[DFT-r2SCAN] In₃SbTe₂ in Immm, in the Sc₃SbTe₂ lattice: lowest optical phonon at the zone centre (negative if imaginary) = 49.88 cm⁻¹
[DFT-PBEsol] ZrPt₅As in P4/mmm: lowest optical phonon at the zone centre (negative if imaginary) = 80.13 cm⁻¹, resistivity from phonons at 300 K (in the basal plane) = 46.48 μΩ cm, resistivity from phonons at 300 K (along c) = 72.04 μΩ cm, electron-phonon coupling constant λ = 0.325, electrons' mean free path at 300 K = 5.871 nm
[PET-OMat-S (machine-learned potential)] V₂Rh in Fd3̄m: lowest optical phonon at the zone centre (negative if imaginary) = 131.1 cm⁻¹
[PET-OMat-S+D3(BJ) (machine-learned potential)] Cd4PbS3Se2 in Imm2: lowest optical phonon at the zone centre (negative if imaginary) = 24.25 cm⁻¹
[DFT-PBEsol] NbAuAl in P-6m2, on the lattice of HfAuAl: lowest optical phonon at the zone centre (negative if imaginary) = 74.65 cm⁻¹
[DFT-r2SCAN] CsKPdCl₄ in Pmmm: lowest optical phonon at the zone centre (negative if imaginary) = 57.02 cm⁻¹, mean electronic relative permittivity = 2.589, long-wavelength refractive index (mean over directions) = 1.609
[DFT-r2SCAN] theta-Al₂O₃ in C2/m: lowest optical phonon at the zone centre (negative if imaginary) = 197.6 cm⁻¹, mean electronic relative permittivity = 2.973, long-wavelength refractive index (mean over directions) = 1.724; vs measured: Al2O3 (phase not stated): electronic permittivity = 3.1 (from n squared), refractive index = 1.77 (artificial alumina, 99.98% pure)
[CHGNet 0.3.0 (machine-learned potential)] AlVO4 in F-43m, -1% biaxial strain in the (001) plane: lowest optical phonon at the zone centre (negative if imaginary) = -105.7 cm⁻¹
[DFT-HSE06] hcp Fe in P63/mmc, +0.75% biaxial strain in the (11-20) plane: lowest optical phonon at the zone centre (negative if imaginary) = 255.4 cm⁻¹
[PBEsol+D3] CaMgLaGa in F4̄3m: lowest optical phonon at the zone centre (negative if imaginary) = 113.8 cm⁻¹
[DFT-HSE06] K₃F₂Br in Immm: lowest optical phonon at the zone centre (negative if imaginary) = 48.77 cm⁻¹
[DFT-PBEsol] NaLiSrBr₄ in Cm, under 1 GPa pressure: lowest optical phonon at the zone centre (negative if imaginary) = 31.75 cm⁻¹
[Stillinger-Weber (force field)] Hg₂ZnTe₃ in Imm2: lowest optical phonon at the zone centre (negative if imaginary) = 46.68 cm⁻¹
[PET-OMat-S (machine-learned potential)] ordered Cd₀.₆Mg₀.₄S₀.₆Se₀.₄ in R3m: lowest optical phonon at the zone centre (negative if imaginary) = 29.15 cm⁻¹, mean lattice thermal conductivity at 300 K = 7.959 W/(m K), lattice thermal conductivity across the c axis at 300 K = 8.885 W/(m K), lattice thermal conductivity along the c axis at 300 K = 6.107 W/(m K), mean lattice thermal conductivity at 300 K with a single isotope of each element = 8.194 W/(m K)
[DFT-HSE06] K₅AuO₂Se in P4/mmm, in the K₅AuO₂Te lattice: lowest optical phonon at the zone centre (negative if imaginary) = 52.62 cm⁻¹
[PET-OMAD-S (machine-learned potential)] HfZr3P4 in Pm-3m: lowest optical phonon at the zone centre (negative if imaginary) = 71.75 cm⁻¹